First-principles data

According to r2SCAN, β-trilithium phosphate in Pmn21 has a unit cell volume (16 atoms) of 153.3 Å³. At the r²SCAN+rVV10 level, Al13AsP10Se3 in P3 shows a unit-cell volume of 576.7 Å³ and a number of atoms in the cell of 27. According to HSE06, Ta2MnVPt4 in Cmmm has a unit cell volume of 245.3 Å³, a number of formula units Z of 2 and a volume per atom of 15.33 Å³. At the r²SCAN+rVV10 level, the thallium yttrium selenide TlYSe4 in I4/mcm shows a unit cell volume (Z = 4) of 636.5 Å³ and a volume per atom of 26.52 Å³. According to SevenNet-0 (machine-learned potential), Pd10SeS7 in P1 has a volume of the conventional unit cell of 314.9 Å³, a number of formula units Z of 1 and a volume per atom of 17.49 Å³. According to HSE06, CoPt2Ni in C2/m has a cell volume V of 111.2 Å³ and a number of formula units Z of 2. At the MACE-MPA-0+D3(BJ) (machine-learned potential) level, La2YLuO6 in P3m1 shows a volume of the conventional unit cell (10 atoms) of 145.4 Å³. At the PET-MAD-S 1.6 (machine-learned potential) level, InBPSb in P3m1 shows a unit-cell volume of 86.95 Å³ and a number of atoms in the cell of 4. At the r2SCAN level, BaCa2MnPHF4 in R-3m shows a unit cell volume (hexagonal axes) of 1014 Å³ and a number of formula units Z of 6. According to r²SCAN+rVV10, the barium strontium tin oxide Ba3Sr2Sn4O13 in Cmcm has a unit-cell volume (88 atoms) of 1252 Å³. At the PET-OMat-S (machine-learned potential) level, Ba3SrAg4P2As2 in Cm shows a unit cell volume of 645.6 Å³ and a number of formula units Z of 2. According to MACE-MPA-0 (machine-learned potential), the Au-Cu-Bi compound AuCuBi in P4/nmm (remark: doubtful: it relaxed to a cell whose proportions differ from the given one's by over 8%) has a unit-cell volume of 122.5 Å³, a number of formula units Z of 2 and a volume per atom of 20.42 Å³. According to PBEsol, the indium gallium aluminum phosphide In2Ga3Al2P7 in R3m has a cell volume (hexagonal axes) of 908.3 Å³ and a number of formula units Z of 3. At the r2SCAN level, LiLaNi4Si3 in Cmcm shows a cell volume V (36 atoms) of 514.1 Å³. According to MACE-MPA-0 (machine-learned potential), Fe6TeSe5 in R32 (remark: doubtful: it relaxed to a cell whose proportions differ from the given one's by over 8%) has a volume of the unit cell (hexagonal axes, Z = 3) of 582.7 Å³ and a volume per atom of 16.19 Å³. At the PBEsol level, Eu4STe3 in C2/m shows a conventional cell volume of 482.0 Å³ and a number of atoms in the cell of 16. At the r²SCAN+D3(BJ)-ATM level, BiSb3SeTe5 in Cm shows a conventional cell volume of 662.6 Å³ and a number of atoms in the cell of 20. According to r²SCAN+rVV10, the silver bismuth sulfide AgBi6S9 in C2/m has a unit cell volume of 802.9 Å³, a number of atoms in the cell of 32 and a volume per atom of 25.09 Å³. At the PET-OMAD-S (machine-learned potential) level, ReSi (rhenium monosilicide) in P213 shows a volume of the unit cell (8 atoms) of 107.8 Å³ and a volume per atom of 13.48 Å³. According to r²SCAN+rVV10, the silver indium bromide AgInBr4 in P-42c has a conventional cell volume (Z = 2) of 396.0 Å³ and a volume per atom of 33.00 Å³. According to PBE+D3(BJ), the magnesium cadmium chloride MgCd2Cl6 in P-31m has a unit cell volume of 216.3 Å³ and a number of atoms in the cell of 9. According to vdW-DF2, the V-Pt-Al compound VPtAl2 in P4/mmm has a unit-cell volume (Z = 1) of 60.79 Å³. According to r2SCAN, β-calcium pentafluoroaluminate has a unit cell volume of 359.8 Å³, a number of atoms in the cell of 28 and a volume per atom of 12.85 Å³. According to PET-OMat-S (machine-learned potential), Zr2CoNiSi2 in Pmc21 has a unit cell volume of 179.2 Å³ and a number of formula units Z of 2. According to MACE-MPA-0 (machine-learned potential), SnHfSi2O8 in Imm2 has a cell volume (Z = 2) of 247.5 Å³. At the SevenNet-l3i5 (machine-learned potential) level, CaPbCu4O6 in P21/m shows a unit-cell volume (24 atoms) of 323.7 Å³. At the r²SCAN+rVV10 level, CuAsF5 in P21 shows a conventional cell volume (Z = 2) of 188.3 Å³ and a volume per atom of 13.45 Å³. At the r2SCAN level, Ti3PN in Cmcm shows a unit-cell volume of 251.6 Å³ and a number of atoms in the cell of 20. According to PET-OMat-S (machine-learned potential), the sodium lithium scandium sulfide NaLiSc2S4 in P3m1 has a unit cell volume (16 atoms) of 311.3 Å³. At the r2SCAN level, ScNb4C4N in P3m1 shows a unit cell volume (Z = 1) of 112.6 Å³. At the r2SCAN level, FeAs2 in Pnnm shows a unit cell volume of 90.00 Å³ and a number of formula units Z of 2. At the r2SCAN level, the titanium germanide Ti2Ge in I4/mmm shows a unit cell volume of 95.20 Å³ and a number of formula units Z of 2.